DFT results

Sr6Cr2RuO12 (C2/m), (100) surface, ending in half a plane of O over SrO
functional: r2SCAN meta-GGA
change in distance of the outermost O atoms from the slab midplane on relaxation: -0.22 angstrom

Nb3AlC (#63), (130) surface plane, Al termination above 3 Nb
functional: r2SCAN meta-GGA
change in distance of the outermost Al atoms from the slab midplane on relaxation: 0.18 angstrom

Zn2OSe (#122), (110) surface plane, Zn termination above OSe
functional: r2SCAN meta-GGA
change in distance of the outermost Zn atoms from the slab midplane on relaxation: -0.46 angstrom

CaMgB14 (#74), (011) surface plane, CaB2 termination above 2 B
functional: r2SCAN meta-GGA
change in distance of the outermost Ca atoms from the slab midplane on relaxation: 0.11 angstrom
change in distance of the outermost B atoms from the slab midplane on relaxation: -0.28 angstrom

Cs2PdH4 (#136), (101) surface plane, Cs termination above 2 H
functional: r2SCAN+rVV10
change in distance of the outermost Cs atoms from the slab midplane on relaxation: -0.01 angstrom

MgZn3O4 (Cm), (010) surface, ending in MgZn3O4 over MgZn3O4
functional: r2SCAN meta-GGA
change in distance of the outermost Mg atoms from the slab midplane on relaxation: -0.07 angstrom
change in distance of the outermost Zn atoms from the slab midplane on relaxation: -0.25 angstrom
change in distance of the outermost O atoms from the slab midplane on relaxation: -0.01 angstrom

Ga2Al3O8 (#12), (110) surface plane, O termination above O and Ga
functional: r2SCAN meta-GGA
change in distance of the outermost O atoms from the slab midplane on relaxation: 0.15 angstrom

Ca2N (#166), (0001) surface plane, Ca termination above N
functional: r2SCAN+rVV10
change in distance of the outermost Ca atoms from the slab midplane on relaxation: -0.08 angstrom

HoCu4Cd (F-43m), (110) surface, ending in half a plane of Cu over HoCu2Cd
functional: r2SCAN meta-GGA
change in distance of the outermost Cu atoms from the slab midplane on relaxation: -0.24 angstrom

Ca2PtO4 (#55), (100) surface plane, O termination above O and Ca
functional: r2SCAN meta-GGA
change in distance of the outermost O atoms from the slab midplane on relaxation: -0.15 angstrom

C12H12CdO6 (C2221), (011) surface, ending in H over HO
functional: r2SCAN+rVV10
change in distance of the outermost H atoms from the slab midplane on relaxation: -0.25 angstrom

Ba5Sb3F (#140), (001) surface plane, half a layer of SbF termination above 2 Ba
functional: r2SCAN+rVV10
change in distance of the outermost Sb atoms from the slab midplane on relaxation: -0.57 angstrom
change in distance of the outermost F atoms from the slab midplane on relaxation: -0.05 angstrom

La4O4Se2S (#38), (100) surface plane, half a layer of LaO termination above Se
functional: r2SCAN meta-GGA
change in distance of the outermost La atoms from the slab midplane on relaxation: -0.13 angstrom
change in distance of the outermost O atoms from the slab midplane on relaxation: -0.20 angstrom

Ag2SnSe2S (Cmc21), (100) surface, ending in Se over Ag
functional: r2SCAN+rVV10
change in distance of the outermost Se atoms from the slab midplane on relaxation: 0.03 angstrom

Fe3NiAl4 (#123), (104) surface plane, Fe3NiAl4 termination above Fe3NiAl4
functional: r2SCAN meta-GGA
change in distance of the outermost Fe atoms from the slab midplane on relaxation: -0.16 angstrom
change in distance of the outermost Ni atoms from the slab midplane on relaxation: 0.04 angstrom

Sc2Pt (#62), (001) surface plane, Sc termination above Pt
functional: r2SCAN meta-GGA
change in distance of the outermost Sc atoms from the slab midplane on relaxation: -0.07 angstrom

YFe2Si2 (#139), (001) surface plane, half a layer of Y termination above Si
functional: r2SCAN meta-GGA
change in distance of the outermost Y atoms from the slab midplane on relaxation: -0.25 angstrom

CeIr2Si (#141), (103) surface plane, Ce termination above Ir, Ce and Si
functional: r2SCAN meta-GGA
change in distance of the outermost Ce atoms from the slab midplane on relaxation: -0.25 angstrom

barite-type BaSeO4, (100) surface plane, O termination above Ba
functional: r2SCAN meta-GGA
change in distance of the outermost O atoms from the slab midplane on relaxation: -0.46 angstrom

EuRh2P2 (#139), (101) surface plane, P termination above Rh
functional: r2SCAN meta-GGA
change in distance of the outermost P atoms from the slab midplane on relaxation: 0.02 angstrom

YAl2Si2 (#164), (0001) surface plane, Al termination above Si
functional: r2SCAN meta-GGA
change in distance of the outermost Al atoms from the slab midplane on relaxation: -0.12 angstrom

rhodochrosite (MnCO3), (01-12) surface plane, half a layer of CO termination above O
functional: r2SCAN+U
change in distance of the outermost O atoms from the slab midplane on relaxation: -0.27 angstrom
change in distance of the outermost C atoms from the slab midplane on relaxation: -0.64 angstrom

CrB-type MnB, (010) surface plane, Mn termination above B
functional: r2SCAN meta-GGA
change in distance of the outermost Mn atoms from the slab midplane on relaxation: 0.10 angstrom

Ca2GaNbO6 (#12), (110) surface plane, half a layer of Ga termination above O
functional: r2SCAN meta-GGA
change in distance of the outermost Ga atoms from the slab midplane on relaxation: -0.66 angstrom